Simulation summary

We ran r²SCAN on Cu3 Se1 Te3 V1 (R3m) (remark: the magnetic order is undecided) and found that its magnetic moment per formula unit is 0.03 μB.
We ran r²SCAN on F4 Mn1 Zn1 (Pnc2) (remark: not the ground state) and found that its magnetic moment per formula unit is 5.00 μB.